Y4Ir2Cu in #166; r²SCAN; R(450 nm) 41 %; R(550 nm) 44 %; R(633 nm) 53 %; R(650 nm) 53 %
Li2HfN2 in #164; r²SCAN; B0 146 GPa